First-principles data

orthorhombic Mo4N3 (Imm2) by DFT (r2SCAN) -> unit cell volume (14 atoms) 151.9 Å³